Calculated properties

| crystal | space group | case | theory | remark | result |
|---|---|---|---|---|---|
| HfCr2S4 | C2/m, no. 12 | - | r2SCAN+SOC | - | spin magnetization 0.66 T |
| OsTiSi | Ima2, no. 46 | - | r2SCAN meta-GGA | - | average net Bader charge per Ti atom 1.49 e; average net Bader charge per Os atom -1.39 e; average net Bader charge per Si atom -0.10 e |
| distrontium iridium tetroxide | I4/mmm, no. 139 | - | r2SCAN meta-GGA | - | average QTAIM atomic volume of Sr 16.4 Å^3; average QTAIM atomic volume of Ir 11.4 Å^3; average QTAIM atomic volume of O 13.2 Å^3 |
| Ni3Si2 | Pnma, no. 62 | - | r2SCAN meta-GGA | - | DOS at the Fermi level 0.51 per eV per atom |
| stillwellite-type barium borophosphate | - | temperature: 300 K | r2SCAN meta-GGA | - | κ_L 2.4 W/m·K; isotopically pure lattice thermal conductivity 2.4 W/m·K; phonon thermal conductivity for a grain size of 100 nm 2.0 W/m·K; lattice contribution to the thermal diffusivity 1.2 mm²/s; volumetric heat capacity at constant volume 1.99 MJ/(m³ K); mode-heat-capacity-weighted average anharmonic linewidth as a percentage of frequency 2.5 |
| BiLuNa2Te4 | P2/m, no. 10 | - | r2SCAN+rVV10 | - | ρ_calc 6.25 g cm⁻³; energy above the lowest-energy combination of other phases 6 meV/atom; E_coh 3.49 eV per atom |
| KHI2 | P21/m, no. 11 | - | r2SCANh | - | computed minimum direct band gap 4.56 eV; computed E_g^SOC 4.39 eV; ρ_calc 3.09 g cm⁻³; energy above the lowest-energy combination of other phases 31 meV/atom |
| ordered W0.5Mo0.5S2 | P-6m2, no. 187 | V_W | r2SCAN+rVV10 with HSE06 band edges | - | E(0/-) - E_VBM 0.43 eV; E_CBM - E(0/-) 0.94 eV; E(-/2-) - E_VBM 1.02 eV; E_CBM - E(-/2-) 0.35 eV |
| NbTa4Hf | P-3m1, no. 164 | - | r2SCAN meta-GGA | - | nearest-neighbour Ta–Ta distance 2.88 Å; NN Hf–Nb separation 2.89 Å |
| CsVCl6 | R-3m | - | HISS | - | incompressibility 7 GPa |
| Ca2N2S | C2/c, no. 15 | - | r2SCAN meta-GGA | - | conduction-band density-of-states effective mass 2.0 mₑ; effective density of states in the conduction band at 300 K 7.2e+19 per cm³; energy difference from the first conduction band to the next with the same spin 0.02 eV; hole effective mass m_p* 2.3 mₑ; valence band DOS mass 4.0 mₑ; effective density of states in the valence band at 300 K 2e+20 per cm³ |
| Au2Rh2Sr3Ge4 | Immm, no. 71 | - | r2SCAN meta-GGA | - | average net Bader charge per Sr atom 1.42 e; average net Bader charge per Rh atom -0.62 e; average net Bader charge per Au atom -1.03 e; average net Bader charge per Ge atom -0.24 e |
| HfRu2Si(100) | Fm-3m, no. 225 | outermost layer half a plane of Ru, subsurface HfSi | r2SCAN meta-GGA | - | surface energy γ 2.7 J/m^2 |
| 24R-SiC | R3m | C on Si's site, site 3a at 0 0 0.29, in the growth that favours it most | r2SCAN with HSE06 band edges | - | formation energy with the Fermi level at midgap 3.40 eV |
| Ca2RbO6At | R-3, no. 148 | - | r2SCAN meta-GGA | without LO-TO splitting | ω_max(Γ) 682 cm^-1 |
| Ca2IrZn6 | P-3m1 | (0001) surface, 11.9 Å film | OFR2 | - | vacuum work function 4.0 eV |